| compound | symmetry | method | remark | result |
|---|---|---|---|---|
| Y₂FeAl₄Ge₂ | No. 139 | r²SCAN | - | net moment 0.00 μB/formula unit |
| Mn2STe | P3m1 | r²SCAN | not the ground state | total magnetic moment per formula unit 10.0 μB |
| Hg₂WO₅ | No. 1 | r²SCAN | - | magnetic moment 0.00 μB/formula unit |
| CeFe₈Ni₄ | No. 139 | r²SCAN | - | total magnetic moment 23.11 μB per formula unit |
| CoCu | Pm-3m | LDA | another spin order may be lower | total magnetic moment 1.41 μB per formula unit |
| Co3Pt | Pmm2 | r²SCAN | - | net moment 6.06 μB/formula unit |
| Na₂Sn₃I₈ | No. 12 | r2SCAN+rVV10 | - | total spin moment per formula unit 0.00 μB |
| RuCo | No. 10 | AM05 | - | total magnetic moment 0.21 μB/formula unit |
| SrGaSn | No. 194 | r2SCAN+rVV10 | - | total magnetic moment per formula unit 0.00 μB |
| Hg₂ZnSe₂I₂ | No. 5 | r²SCAN | - | net magnetic moment per formula unit 0.00 μB |
| Na₂La₂HgO₅ | No. 166 | r²SCAN | - | total spin moment per formula unit 0.00 μB |
| V₃SnO₈ | No. 3 | MGGAC | - | magnetic moment 3.0 μB/formula unit |
| Ti5O9(OH)2 | C2 | r²SCAN | - | net magnetic moment 0.00 μB per formula unit |
| SrZn15S16 | Pm | GGA-PBEsol | - | total spin moment 0.00 μB/formula unit |
| wurtzite lithium fluoride | No. 186 | r²SCAN | - | total magnetic moment per formula unit 0.00 μB |
| C₃Sb₅As | No. 147 | r2SCAN+rVV10 | - | net moment 0.00 μB/formula unit |
| Cd2OTe | I-42d | r2SCAN+rVV10 | - | magnetic moment 0.00 μB per formula unit |
| Mg₅Se₄S | No. 71 | r2SCAN+rVV10 | - | magnetic moment per formula unit 0.00 μB |
| Rb3NaO | Pm-3m | r²SCAN | - | magnetic moment 0.00 μB/formula unit |
| defect chalcopyrite zinc gallium telluride | - | r2SCAN+rVV10 | - | total spin moment 0.00 μB per formula unit |
| L12 HfRh₃ | - | r2SCAN+D3 | - | magnetic moment 0.00 μB/formula unit |
| Sc₂CoGa | No. 123 | GGA-PBEsol | other calculations of this phase find no net moment | magnetic moment 0.54 μB/formula unit |
| Sn₃As₄ | No. 215 | r2SCAN+rVV10 | - | magnetic moment 0.00 μB per formula unit |
| Cs3PaU2Se6 | C2/m | r2SCAN+rVV10 | - | total magnetic moment per formula unit 0.00 μB |